La2N2Te [C2/c], neutral vacant tellurium site (Vac_Te), μ_Te at the Te-rich limit
functional: r2SCAN
unrelaxed formation energy: 4.23 eV
change of net moment: 0.0 μB

Hg2GeSiP4 [I-4], neutral vacant mercury site (Vac_Hg), Wyckoff 2c, x = 0, y = 0.5, z = 0.25, mercury-rich
functional: r2SCAN
unrelaxed formation energy: 2.40 eV
change of net moment: 0.0 μB

LuCo2Ge2 [I4/mmm], neutral Lu vacancy, Lu-rich
functional: r2SCAN
unrelaxed formation energy: 3.92 eV
change of net moment: 0.0 μB

chalcopyrite BeSiAs2, neutral vacant arsenic site (Vac_As), μ_As at the As-rich limit
functional: r2SCAN
unrelaxed formation energy: 3.96 eV
change of net moment: 1 μB

SmCoGe [Pnma], neutral vacant samarium site (Vac_Sm), μ_Sm at the Sm-rich limit
functional: r2SCAN
unrelaxed formation energy: 3.44 eV
change of net moment without 4f moments: 0.5 μB

TaMnGe [P-62m], neutral Ge vacancy, site 1a at 0 0 0, Ge-rich
functional: r2SCAN
unrelaxed formation energy: 3.04 eV
change of net moment: 0.0 μB

alpha-TeO2 [P4_12_12], neutral vacant oxygen site (Vac_O), μ_O at the O-rich limit
functional: r2SCAN
unrelaxed formation energy: 3.07 eV
change of net moment: 0.0 μB

Sr3As2 [Pnma], neutral vacant strontium site (Vac_Sr), Wyckoff 4c, x = 0.37, y = 0.25, z = 0.94, strontium-rich
functional: r²SCAN+rVV10
unrelaxed formation energy: 4.68 eV

Bi4Ge3O12 [I-43d], neutral Ge vacancy, Ge-rich
functional: r2SCAN
unrelaxed formation energy: 11.62 eV
change of net moment: 2 μB

antifluorite Mg2Sn, neutral vacant magnesium site (Vac_Mg), μ_Mg at the Mg-rich limit
functional: r2SCAN
unrelaxed formation energy: 1.27 eV
change of net moment: 0.0 μB

Cu2InAlTe4 [I-42m], neutral vacant copper site (Vac_Cu), μ_Cu at the Cu-rich limit
functional: r²SCAN+rVV10
unrelaxed formation energy: 0.35 eV

TiW7 [Im-3m], neutral W vacancy, site 8c at 0.25 0.25 0.25, W-rich
functional: r2SCAN
unrelaxed formation energy: 4.12 eV
change of net moment: 0.0 μB